First-principles data

SrZrV2O8 (space group P-3m1) | r²SCAN | formation energy -3.05 eV/atom
tetragonal Cr7MnO48Sb8Sr16 (space group I4/m, no. 87) | r²SCAN+U | formation energy -2.60 eV/atom
trigonal Al2AmO8Si2 (space group P-3c1, no. 165) | r²SCAN | formation energy -3.16 eV/atom
monoclinic AgPtRu6 (space group P2/m, no. 10) | MACE-MPA-0 (machine-learned potential) | formation energy 0.19 eV/atom
hexagonal Al3La3RuSi2 (space group P-62m, no. 189) | r²SCAN | formation energy -0.68 eV/atom
tetragonal Al2Ni2Y (space group I4/mmm, no. 139) | r²SCAN | formation energy -0.60 eV/atom
orthorhombic Ce4Cl3NS3 (space group Cmc21, no. 36) | r²SCAN | formation energy -2.47 eV/atom
tetragonal Ge3TaZr4 (space group I4/mcm, no. 140) | r²SCAN | formation energy -0.78 eV/atom
MgCdZn3S5 (space group R3m) | GGA-PBEsol | formation energy -0.89 eV/atom
tetragonal SiSnSrZn2 (space group I4mm, no. 107) | LDA (remark: doubtful: it includes the strain energy of another functional's geometry) | formation energy -0.29 eV/atom
tetragonal AlBaCuSi2 (space group I-4m2, no. 119) | SG4 | formation energy -0.37 eV/atom
Mg3Ag (space group P63/mmc) | r²SCAN | formation energy -0.11 eV/atom
NbSbO4 (space group Pna21) | LDA | formation energy -2.43 eV/atom
tetragonal Ir3Mn2Ru (space group P4/mmm, no. 123) | r²SCAN | formation energy -0.31 eV/atom
trigonal ordered Ge1.75Si0.25C (space group P3m1, no. 156) | LDA (remark: doubtful: it includes the strain energy of another functional's geometry) | formation energy 0.60 eV/atom
Cs2Ru8Ir4Al7Ge3Si2 (space group I4/mmm) | r²SCAN+rVV10 | formation energy -0.62 eV/atom
monoclinic HgK2Se4Zn2 (space group C2/m, no. 12) | r²SCAN+rVV10 | formation energy -0.91 eV/atom
rhombohedral Al2B2O7Sr (space group R32, no. 155) | SCAN (remark: doubtful: it includes the strain energy of another functional's geometry) | formation energy -3.15 eV/atom
monoclinic C18H16 (space group C2/c, no. 15) | r²SCAN+rVV10 | formation energy -0.02 eV/atom
trigonal ordered Cs0.5K0.5BBr4 (space group P-3, no. 147) | r²SCAN+rVV10 | formation energy -1.08 eV/atom
tetragonal ordered CdS0.25Se0.5Te0.25 (space group P4mm, no. 99) | GGA-PBEsol | formation energy -0.41 eV/atom
cubic In8IrO8 (space group Fm-3m, no. 225) | r²SCAN | formation energy -1.46 eV/atom
monoclinic Mn8TaZr3 (space group Cm, no. 8) | r²SCAN | formation energy -0.10 eV/atom
tetragonal S2Ta (space group P42/mnm, no. 136) | LDA | formation energy -1.22 eV/atom [experiment: S2Ta (phase not stated): formation enthalpy -354 kJ/mol (298.15 K)]